[r2SCAN+rVV10] EuCuSn [P63/mmc]: net magnetic moment = 0.00 μB/atom
[HSEsol] NaLuS2 (sodium lutetium sulfide) [R-3m]: net magnetic moment = 0.00 μB/atom
[r2SCAN+rVV10] Ta3Co [Pm-3n]: net magnetic moment = 0.10 μB/atom
[r2SCAN+rVV10] Ba2NiTiO5 [Pmmm] (remark: the magnetic order is undecided): net magnetic moment = 0.00 μB/atom
[r2SCAN+rVV10] AgScF6 [P21/c]: net magnetic moment = 0.00 μB/atom
[DFT-PBE] Fe10Zn3Al3C2 [Pmm2]: net magnetic moment = 0.77 μB/atom
[r2SCAN+U] ordered KMg0.5Zn0.5F3 [Fm-3m]: net magnetic moment = 0.00 μB/atom
[optB88-vdW] PbGe2Se3 [Cmc21]: net magnetic moment = 0.00 μB/atom
[DFT-HSE06] LaAg2GaS4 [I-42m]: net magnetic moment = 0.00 μB/atom
[r2SCAN+rVV10] CaGa3 [Cmcm]: net magnetic moment = 0.00 μB/atom
[r2SCAN+rVV10] BiI3 (bismuth iodide) [Cmcm]: net magnetic moment = 0.00 μB/atom
[DFT-r2SCAN] Ti5SiSb2 [I4/mcm]: net magnetic moment = 0.00 μB/atom
[DFT-r2SCAN] Y5Ga3 [C2/m]: net magnetic moment = 0.04 μB/atom
[DFT-r2SCAN] Ra10V6O25 [P-6]: net magnetic moment = 0.00 μB/atom
[DFT-r2SCAN] TiNb2O7 (titanium niobate) [Cm]: net magnetic moment = 0.00 μB/atom
[DFT-PBE] InTaSe2 [R-3m]: net magnetic moment = 0.00 μB/atom